Simulation summary

Y2Cu2In (C2/m, monoclinic)
functional: r²SCAN
unit-cell volume: 213.7 Å³
number of formula units Z: 2

Bi3Rh3O11 (Pn-3, cubic)
functional: r²SCAN
unit cell volume (68 atoms): 809.2 Å³

HfZr4Ta2Nb3Al30 (I4mm, tetragonal)
functional: GGA-PBEsol
volume of the unit cell: 1310 Å³
number of formula units Z: 2
volume per atom: 16.37 Å³

TaGe (F-43m, cubic)
functional: GGA-PBEsol
unit cell volume: 193.0 Å³
number of atoms in the cell: 8

ytterbium monotelluride (Fm-3m, cubic)
functional: GGA-PBEsol
cell volume V (Z = 4): 232.5 Å³

normal spinel ZFO
functional: PBE+U
unit-cell volume: 624.4 Å³
number of atoms in the cell: 56

simple cubic elemental antimony
functional: PET-OMat-S (machine-learned potential)
volume of the conventional unit cell (1 atom): 29.62 Å³

BaAgP (P-6m2)
functional: r2SCAN+rVV10
conventional cell volume (3 atoms): 77.28 Å³
volume per atom: 25.76 Å³

La2Ag3Pd (Pmm2, orthorhombic)
functional: HSE
conventional cell volume (6 atoms): 148.4 Å³

Sc4Au6CuPd (I4mm, tetragonal)
functional: r²SCAN
volume of the unit cell: 425.5 Å³
number of formula units Z: 2

SrBe2N2 (I4/mcm)
functional: r²SCAN
cell volume V: 237.0 Å³
number of formula units Z: 4

GaAl3AsP2Sb (Cm, monoclinic)
functional: optPBE-vdW
volume of the unit cell (16 atoms): 381.9 Å³